VCrP in P6̄2m, no. 189 was studied in DFT (r2SCAN), where its unit cell volume (9 atoms) equals 106.4 Å³. Within PET-OMat-S (machine-learned potential), CsZnSbCl6 in P312 is found to have a volume of the unit cell of 312.3 Å³ and a number of atoms in the cell of 9. Within DFT (r2SCAN), NaAgC₂ in P4/mmm, no. 123 is found to have a cell volume of 73.10 Å³, a number of formula units Z of 1 and a volume per atom of 18.28 Å³. BaTi₂AlO₆ in Cm, no. 8 was studied in DFT (r2SCAN), where its unit cell volume (Z = 2) equals 223.1 Å³. Within AM05, Co2Al3 in P-3m1 is found to have a unit cell volume of 66.49 Å³ and a number of formula units Z of 1. Ta4AlC3 in P63/mmc was studied in DFT (r2SCAN), where its unit cell volume (16 atoms) equals 204.8 Å³ and its volume per atom equals 12.80 Å³. Within PET-OMat-S (machine-learned potential), Pb₅C₃Ge₂ in I4̄m2, no. 119 is found to have a volume of the conventional unit cell of 487.4 Å³, a number of atoms in the cell of 20 and a volume per atom of 24.37 Å³. Within PET-MAD-S 1.6 (machine-learned potential), GeO2 in I41/amd is found to have a conventional cell volume of 123.9 Å³ and a number of formula units Z of 4.